crystal & symmetry & functional & remark & piezoelectric stress coefficient (e31) [C/m²] & piezoelectric stress coefficient (e32) [C/m²] & piezoelectric stress coefficient (e33) [C/m²] & piezoelectric stress coefficient (e35) [C/m²] \\
\hline
Cs2Hg3I8 & Cm & r²SCAN+rVV10 and r²SCAN & signs depend on the cell's orientation & 0.14 & 0.07 & 0.27 & 0.04 \\